Simulation summary

Crystal & Space group & System & Method & Remark & Result \\
\hline
Ca3Bi2Se6 & R-3m & - & rVV10 & without LO-TO splitting & maximum zone-center phonon frequency (no LO-TO splitting) 246 cm^-1 \\
Y2IrPt3Si4 & P-4m2, No. 115 & - & r²SCAN & - & calculated bandgap 0.00 eV \\
Sr2ScO3 & Immm, No. 71 & - & r²SCAN & - & bulk modulus B 114 GPa \\
CaMgSi2O6 & C2/c & interstitial H, in the growth that favours it most & r2SCAN with HSE06 band edges & - & formation energy in the +1 charge state with the Fermi level at the valence band maximum -1.98 eV; formation energy in the -1 charge state with the Fermi level at the valence band maximum 5.89 eV \\
Ni2Pt3 & R-3m, No. 166 & - & r²SCAN & - & highest spin moment in any atom-centred sphere 1.11 μB \\
Ni6Pt5Ga & Immm, No. 71 & - & r²SCAN & - & product of resistivity and electron mean free path along the least favourable axis 12.2 ×10⁻¹⁶ Ω m²; spin polarization P of the electric current 53 % \\
YAsS4 & P-1, No. 2 & - & r2SCAN+rVV10 shifted to the HSE06 gap & - & long-wavelength index of refraction 2.38; electronic part of the relative permittivity (εel) 5.64; n(589 nm) 2.52; Δn (long-wavelength limit) 0.199; refractive-index anisotropy at 589 nm 0.231; direct absorption onset at α = 1 μm⁻¹ 2.74 eV \\
BaCdAgGe2 & I-4m2, No. 119 & - & HISS+SOC & - & density of states within about 0.2 eV of the Fermi energy 0.209 states/eV per atom \\